corundum alumina (R-3c, rhombohedral), As_i migration, -1 charge state / r2SCAN / Em (3D) 1.33 eV
Ag2Ga2TeS3 (C2, monoclinic) / r2SCAN (remark: signs depend on the cell's orientation) / piezoelectric stress coefficient e14 -0.10 C/m² / piezoelectric stress coefficient e16 -0.20 C/m² / piezoelectric stress coefficient e21 -0.32 C/m² / piezoelectric stress coefficient e22 -0.08 C/m² / piezoelectric stress coefficient e23 0.16 C/m² / piezoelectric stress coefficient e25 0.11 C/m²
NaLi3Be2F8 (Pmma, orthorhombic) / r2SCAN (remark: without LO-TO splitting) / maximum zone-center phonon frequency (no LO-TO splitting) 910 cm^-1
SnCd2Zn3Te6 (P3m1, trigonal) / r2SCAN (remark: without LO-TO splitting) / maximum zone-center phonon frequency (no LO-TO splitting) 180 cm^-1
monoclinic hafnium oxide, substitutional Si on the Hf site complexed with substitutional Sr on the Hf site (Si_Hf–Sr_Hf) / PBE0 (remark: the host may rearrange around Si_Hf–Sr_Hf(0)) / (0/-2) charge transition level above the VBM 2.01 eV
zinc-blende ZnSe, substitutional Li on the Zn site complexed with a Zn vacancy (Li_Zn–V_Zn) / r2SCAN (remark: Li_Zn–v_Zn can rearrange into a lower defect) / minimum computed energy of the pair at 5.67 Å relative to the pair at its shortest separation (total charge -3) -0.30 eV
MoNiAl2 (Fm-3m, cubic) / HSE03 / average volume per atom 13 A^3/atom
Hf3ZrC4 (Pm-3m, cubic) / r2SCAN / per-atom electron population of the occupied Hf(5d) states 2.7 / per-atom electron population of the occupied Zr(4d) states 2.8 / per-atom electron population of the occupied C(2p) states 3.3 / C 2p-band center vs. EF (occupied states) -2.76 eV
MgZrN2 (I4_1/amd, tetragonal), Zr antisite on the Mg site (Zr_Mg) / HSE06 (remark: further charges may be stable) / (+2/+1) charge transition level above the VBM 1.60 eV / (+2/+1) charge transition level below the CBM 0.00 eV / (+1/0) charge transition level above the VBM 1.60 eV / (+1/0) charge transition level below the CBM 0.00 eV
PbCd4Al12S21 (Fmm2, orthorhombic) / r2SCAN / G-modulus 22 GPa / Young's modulus 55 GPa
Zr2Pt6B (Fm-3m, cubic) / optB88-vdW / formation energy from the elements -0.8 eV atom⁻¹
Al3Ir/a-HfO2 gate stack / r2SCAN (remark: a learned potential made the glass) / work function of the separated electrode 4.114 eV / unrelaxed W_sep 2.182 J m⁻²
Ga2Se2S (I41md) / HSE06 / median energy of optical excitations 6.779 eV
Ti6ZnSn (P-6m2) / r2SCAN / abs(m_spin) on Ti (SOC) 0.39 Bohr magnetons / net spin magnetic moment including spin–orbit interaction 0.08 μB per formula unit
wurtzite AlN (P63mc), Zn on Al's site / DD-RSH-CAM (remark: further charges may be stable) / emission bandwidth at 300 K for electron capture by a center of charge 0 0.63 eV
hexagonal tungsten carbide (P-6m2, hexagonal) / SCAN / elastic stiffness constant C33 1007 GPa / elastic stiffness constant C44 318 GPa / elastic stiffness constant C66 242 GPa [experimental value: C33 972 GPa (single crystal), C44 328 GPa (single crystal)]